Computed values

Q: What does DFT (r2SCAN) give for yttrium hafnate pyrochlore?
A: The highest mode slope is 4.4 cm-1/GPa, the highest mode Gruneisen parameter is 1.01, the least Gruneisen parameter of modes from 50 cm-1 is 0.9 and the bulk modulus is 182 GPa.

Task: estimate the DFT (r2SCAN) result for indium aluminum phosphide (InAlP₂) (space group P4̄m2, tetragonal).
Answer: highest mode slope 8.4 cm-1/GPa, highest mode Gruneisen parameter 1.61, least Gruneisen parameter of modes from 50 cm-1 -1.2 and bulk modulus 79 GPa

Task: estimate the DFT (r2SCAN) result for YAg₃P₂S₈ (space group C2/c, monoclinic).
Answer: highest mode slope 5.9 cm-1/GPa, highest mode Gruneisen parameter 0.40, least Gruneisen parameter of modes from 50 cm-1 0.21 and bulk modulus 39 GPa

Task: estimate the DFT (r2SCAN) result for K2ZnP2O7 (space group P42/mnm).
Answer: highest mode slope 5.9 cm-1/GPa, highest mode Gruneisen parameter 0.24, least Gruneisen parameter of modes from 50 cm-1 -0.1 and bulk modulus 51 GPa

Task: estimate the DFT (r2SCAN) result for lithium hexafluoroniobate (LiNbF₆) (space group R3̄, rhombohedral).
Answer: highest mode slope -1.8 cm-1/GPa, highest mode Gruneisen parameter -0.02, least Gruneisen parameter of modes from 50 cm-1 -0.2 and bulk modulus 8.8 GPa

Q: What does r²SCAN+rVV10 give for GeAsSe (space group C2/m, monoclinic)?
A: The highest mode slope is 3.4 cm-1/GPa, the highest mode Gruneisen parameter is 0.26, the least Gruneisen parameter of modes from 50 cm-1 is -0.5 and the bulk modulus is 24 GPa.

Task: estimate the DFT (r2SCAN) result for C36 ScFe₂.
Answer: highest mode slope 5.8 cm-1/GPa, highest mode Gruneisen parameter 2.16, least Gruneisen parameter of modes from 50 cm-1 0.67 and bulk modulus 114 GPa

Task: estimate the r²SCAN+rVV10 result for Ga4GeSb2Te (space group I-42m).
Answer: highest mode slope 5.9 cm-1/GPa, highest mode Gruneisen parameter 1.19, least Gruneisen parameter of modes from 50 cm-1 -1.7 and bulk modulus 56 GPa

Task: estimate the DFT (r2SCAN) result for YbCdPb intermetallic (space group P6̄2m, hexagonal).
Answer: highest mode slope 5.0 cm-1/GPa, highest mode Gruneisen parameter 2.00, least Gruneisen parameter of modes from 50 cm-1 1.5 and bulk modulus 48 GPa

Task: estimate the DFT (r2SCAN) result for calcium titanium oxide (CaTi₂O₅) (space group Pbam, orthorhombic).
Answer: highest mode slope 5.9 cm-1/GPa, highest mode Gruneisen parameter 0.96, least Gruneisen parameter of modes from 50 cm-1 -0.2 and bulk modulus 137 GPa

Task: estimate the DFT (r2SCAN) result for barium digermanate (BaGe₂O₅) (space group Cmce, orthorhombic).
Answer: highest mode slope 3.9 cm-1/GPa, highest mode Gruneisen parameter 0.46, least Gruneisen parameter of modes from 50 cm-1 0.42 and bulk modulus 105 GPa

Task: estimate the DFT (r2SCAN) result for ZrMn₆Sn₆ intermetallic (space group P6/mmm, hexagonal).
Answer: highest mode slope 6.1 cm-1/GPa, highest mode Gruneisen parameter 1.54, least Gruneisen parameter of modes from 50 cm-1 0.3 and bulk modulus 68 GPa